Calculated properties

zinc hexafluorosilicate in Fm-3m, cubic
functional: r²SCAN
volume of the unit cell: 404.8 Å³
number of atoms in the cell: 32

TiTaH in P2
functional: r²SCAN
unit cell volume (3 atoms): 37.77 Å³

Cs2La2HfSe6 in C2/m, monoclinic
functional: r2SCAN+rVV10
volume of the conventional unit cell (22 atoms): 784.1 Å³
volume per atom: 35.64 Å³

LaAl4 in I4/mmm, tetragonal
functional: GGA-PBE
unit cell volume (Z = 2): 213.1 Å³

Lu4S4TeSe in C2/m, monoclinic
functional: HSE
unit-cell volume (20 atoms): 546.1 Å³

MgAl2Se2Te2 in C2, monoclinic
functional: GGA-PBEsol
volume of the conventional unit cell: 397.6 Å³
number of formula units Z: 2

WPt3 in I4/mmm, tetragonal
functional: GGA-PBEsol
cell volume (Z = 2): 119.9 Å³

Ru3Al2Si in P4/mmm, tetragonal
functional: HSE
cell volume (6 atoms): 76.53 Å³

KSr2VO5 in I4/mcm, tetragonal
functional: GGA-PBEsol
conventional cell volume (Z = 4): 546.1 Å³

IrRhNiAl3 in P3m1
functional: MACE-MPA-0 (machine-learned potential)
volume of the unit cell (6 atoms): 79.63 Å³
volume per atom: 13.27 Å³

RuNi5Cu2 in P-6m2
functional: SOGGA
unit cell volume (8 atoms): 88.53 Å³
volume per atom: 11.07 Å³

Zr2InAl in P4/mmm
functional: DFT-LDA
unit cell volume: 77.76 Å³
number of formula units Z: 1
volume per atom: 19.44 Å³

WMo in Cmmm, orthorhombic
functional: EAM (force field)
cell volume V (4 atoms): 63.38 Å³

La2AuCuGe2 in P-6m2, hexagonal
functional: HSE
volume of the conventional unit cell: 138.6 Å³
number of atoms in the cell: 6

Ta2V2CrRh in Cm, monoclinic
functional: PET-OMat-S (machine-learned potential)
unit-cell volume (24 atoms): 357.2 Å³

NiTh2O4 in P-3m1, trigonal
functional: r²SCAN
unit-cell volume: 601.0 Å³
number of formula units Z: 6

Ti4Mo4C3N in I4mm, tetragonal
functional: BEEF-vdW
cell volume: 298.3 Å³
number of formula units Z: 2

BaCu2Te2 in Pnma
functional: r2SCAN+rVV10
volume of the unit cell: 506.6 Å³
number of atoms in the cell: 20

PdAl3 in Pnma, orthorhombic
functional: PET-OMAD-S (machine-learned potential)
unit-cell volume: 258.1 Å³
number of atoms in the cell: 16

La3Au2Si4 in C2/m
functional: vdW-DF-cx
volume of the unit cell: 404.6 Å³
number of formula units Z: 2

Sr3SSe2 in Immm, orthorhombic
functional: GGA-PBEsol
unit cell volume: 345.4 Å³
number of atoms in the cell: 12
volume per atom: 28.78 Å³

Nb2TiMo3 in Cmm2
functional: r²SCAN
unit cell volume: 198.2 Å³
number of atoms in the cell: 12
volume per atom: 16.52 Å³

BeZn2CdS4 in P-42m, tetragonal
functional: MACE-MPA-0 (machine-learned potential)
cell volume: 159.4 Å³
number of atoms in the cell: 8

Hf2ZrMoSi4 in Pmmm, orthorhombic
functional: GGA-PBE
conventional cell volume: 135.5 Å³
number of atoms in the cell: 8
volume per atom: 16.93 Å³